Compound & Space group & System & Functional & Remark & Result \\
\hline
CsPSSe₂ & Immm & uniaxially strained by -0.8% along [100] & MS1 & - & volume per atom 36.5 A^3/atom \\
vertical indium oxybromide/gallium selenide heterostructure of monolayers & - & - & HSE06 with r²SCAN's spin-orbit shift & - & theoretical E_g(GaSe) 2.98 eV; theoretical E_g(InOBr) 3.65 eV \\
AgInP2Se6 & P-31c & As on Se's site & r²SCAN+rVV10 with HSE06 band edges & - & zero-phonon line (ZPL) for hole capture at q = -1 0.87 eV; relaxation energy E_rel (hole capture, initial charge -1) 0.26 eV; avg. phonon energy (h⁺ capture at q = -1) 26 meV; lower bound to the Huang-Rhys S factor for hole capture at a centre in charge state -1 10.1; classical hole capture barrier (q = -1) 0.36 eV; PL peak position for radiative hole capture by the -1 charge state 0.61 eV \\
Ag₂CdIBr₃ & P1 & - & r²SCAN+rVV10 & - & conduction-band effective mass 0.28 mₑ \\
MnAl₂I₂Br₆ & C2/m & - & hybrid DFT (HSE06) & - & maximum absolute local magnetic moment on Mn (atomic-sphere integration) 4.57 Bohr magnetons \\
amorphous hafnium oxide–largely disordered Sr₃Pt interface, with 2 interfacial O atoms per nm² & - & - & DFT (r2SCAN) & a learned potential made the glass; this method failed its lab check & effective work function 3.333 eV \\
TaAl₅ & P6₃22 & - & DFT (r2SCAN) & - & density of electronic states at ε_F 0.54 per eV per atom \\
ZrTa₂Co₉ & R3̄m & - & DFT (r2SCAN) & - & Fermi-level density of states g(E_F) in the presence of SOC 1.19 per eV per atom; atomisation energy per atom including spin-orbit effects 5.28 eV/atom \\
Sc8CP3Se3 & R-3m & - & DFT (r2SCAN) & - & density of electronic states at ε_F 0.58 per eV per atom \\
Ti₂SiC₃ & R3m & - & DFT (r2SCAN) & - & volume per atom 10.3 A^3/atom \\
Mg₂MnTaN₄ & P2/m & - & DFT (r2SCAN) & - & per-atom electron population of the occupied Mn(3d) states 5.1; manganese 3d band centre (filled states only, Fermi level at zero) -3.94 eV; per-atom electron population of the occupied Ta(5d) states 2.7; tantalum 5d band centre (filled states only, Fermi level at zero) -5.48 eV; per-atom electron population of the occupied N(2p) states 4.5; nitrogen 2p band centre (filled states only, Fermi level at zero) -4.40 eV \\
(Al₂O₃)₀.₅₆₂(TiO₂)₀.₂₃₄(TeO₂)₀.₂₀₃ glass & - & - & r²SCAN+rVV10 & a learned potential made the glass & harmonic specific heat at 500 K 0.806 kJ/(kg K); harmonic specific heat at 600 K 0.845 kJ/(kg K) \\
CdSb₂ & I4₁22 & - & r²SCAN+rVV10 & - & theoretical energy band gap 0.16 eV \\
LaIr₄Sn₆ & I4̄2m & - & DFT (r2SCAN) & - & bare conduction-electron plasma energy E_p 2.80 eV; lowest bare plasma energy over all polarisations 1.33 eV; lowest bulk plasmon energy 14.96 eV; percentage of solar radiation absorbed by an opaque slab 55 %; luminous transmittance T_lum for a 10 nm thin film 22 %; hyperbolic spectral bandwidth Δ(ħω) 0.28 eV \\
Pd₂Ge & I4/mmm & point defect V(Pd)×, Pd-rich case, periodic cell with 24 atoms & mBEEF & doubtful: it includes the strain energy of another functional's geometry & formation energy E_f 1.74 eV \\
Tm2Cu2In & P4/mbm & - & DFT (r2SCAN) & - & average partial charge on thulium by Bader partitioning 1.50 e; average partial charge on copper by Bader partitioning -1.14 e; average partial charge on indium by Bader partitioning -0.73 e \\
ordered In₀.₅Ga₀.₅P₀.₅Sb₀.₅ & R3m & - & vdW-DF3-opt2 & doubtful: it includes the strain energy of another functional's geometry & formation energy from the elements -0.10 eV/atom \\
Rb₂NaUBr₆ & P2₁/c & - & r²SCAN+U & - & net magnetization 0.30 Bohr magnetons per atom \\
CdZn4Te5 & R3m & - & hybrid DFT (HSE06) & - & theoretical E_g^dir 1.851 eV \\
Ba₂Se₃ & Cmc2₁ & - & DFT (PBEsol) & doubtful & static ε_r 28.9 \\
Ce2InGe2 & P4/mbm & - & DFT (r2SCAN) & - & 400–700 nm absorption cross section per volume of a sphere in water in the small-particle limit 13 μm²/μm³; 700–1350 nm absorption cross section per volume of a sphere in water in the small-particle limit 4.5 μm²/μm³ \\
Cu2O & Pn-3m & Ca migration by the interstitial mechanism, cuprite, charge +2 & DFT (r2SCAN) & - & 3D migration barrier 0.15 eV \\
Sr₃Zn₂Sn₃ & Cmcm & - & DFT (r2SCAN) & - & 400–700 nm absorption cross section per volume of a sphere in water in the small-particle limit 11 μm²/μm³; 700–1350 nm absorption cross section per volume of a sphere in water in the small-particle limit 3.1 μm²/μm³ \\
ordered PbS₀.₈Te₀.₂ & R3̄m & -1% isotropic strain within the (112̄0) plane & DFT (PBEsol) & - & lowest optical phonon frequency at Γ (imaginary shown as negative) 31.09 cm⁻¹ \\